Computed values

At the r2SCAN+rVV10 level, UTl$_5$S$_5$ in C2/m, no. 12 shows an E_above_hull of 52 meV/atom, an atomization energy per atom of 3.79 eV/atom, a calculated density of 7.50 g/cm^3 and a formation enthalpy with spin-orbit coupling of -0.721 eV/atom.